DFT results

Task: estimate the HSE06 hybrid DFT result for Tl vacancy in TlNdS2 [R-3m] (remark: 4f levels left out).
Answer: trap level E_t − E_v (0/1-) 0.00 eV and trap depth E_c − E_t (0/1-) 2.16 eV

Task: estimate the r2SCAN+rVV10 result for the barium thorium zirconium arsenide Ba3Th2ZrAs6 [C2/m].
Answer: magnitude of the Zr quadrupole coupling constant 0.789 MHz and highest Zr NQR frequency 0.235 MHz

Task: estimate the r2SCAN meta-GGA result for Ruddlesden-Popper Sr3Fe2O6 (remark: not the ground state).
Answer: softest optical mode frequency at q = 0 (negative if unstable) 85.93 1/cm

Q: What does r2SCAN+rVV10 give for Li4La5Se7 [P-3m1]?
A: The V/N is 24.4 Å³ per atom.

Task: estimate the r2SCAN meta-GGA result for Y2IrO6 [P42/mnm].
Answer: maximum local moment m_max 1.15 μ_B, magnetisation μ_0M 0.00 T and magnetic energy difference ΔE = E_other − E_FM (lowest-energy other order) -54 meV per magnetic atom

Task: estimate the HSE06 hybrid DFT result for Cu2MgGeTe4 [I-4].
Answer: m_e* 0.23 m0

Q: What does r2SCAN meta-GGA give for the hafnium vanadium silicide HfVSi [Pnma]?
A: The (ρλ)_max (worst transport axis) is 27.9 ×10⁻¹⁶ Ω m².

Q: What does r2SCAN+rVV10 give for La2MnSnSe5 [Cmc21]?
A: The C11 is 96.5 GPa, the C12 is 38.7 GPa, the C13 is 49.7 GPa, the C22 is 95.9 GPa, the C23 is 34.9 GPa and the C33 is 84.2 GPa.